First-principles data

| compound | symmetry | case | functional | remark | result |
|---|---|---|---|---|---|
| Zn4SSe3 | P3m1 | - | PET-OMat-S (machine-learned potential) | without LO-TO splitting | highest phonon wavenumber at q = 0 (without LO–TO splitting) 299 cm⁻¹ |
| GaTiSbO6 | P4_2nm | holes | HSE06 + spin-orbit coupling | - | thermoelectric power at 600 K and a carrier density of 1e+18 cm⁻³ 635 uV/K; thermoelectric power at 600 K and a carrier density of 1e+19 cm⁻³ 437 uV/K; thermoelectric power at 600 K and a carrier density of 1e+20 cm⁻³ 244 uV/K; thermoelectric power at 600 K and a carrier density of 1e+21 cm⁻³ 88 uV/K |